pyrochlore Sc$_2$Ge$_2$O$_7$, neutral O-site vacancy | DFT-HSE06 | change in net magnetic moment per vacancy: 0.00 μ_B
As2 In1 O6 in Cc, neutral O-site vacancy | DFT-HSE06 | change in net magnetic moment per vacancy: 0.00 μ_B